Computed values

## film of tetragonal HfO2 (100) on YF3 (010)
r²SCAN+rVV10 with HSE06 band edges results
valence-band offset (HfO2 minus YF3): 2.42 eV
conduction-band offset (HfO2 minus YF3): -1.59 eV

## SrY4Zn5 [P4/mmm]
r2SCAN results
plasma frequency: 3.51 eV
√⟨v_F²⟩: 3.71 ×10⁵ m/s
ρλ: 16.2 ×10⁻¹⁶ Ω m²
minimum plasma energy ħω_p: 2.14 eV
ħω_p (max): 4.03 eV
ρλ along the most favorable axis: 12.6 ×10⁻¹⁶ Ω m²

## DyCo12B6 [R-3m]
r2SCAN results
density of states at the Fermi energy: 0.58 per eV per atom

## Co2SiGe [Cm], -0.8% uniaxial strain along [001]
MACE-MPA-0 (machine-learned potential) results
E_strained − E_unstrained: 0.633 meV per atom
uniaxial tensile stress (negative in compression): -2.035 GPa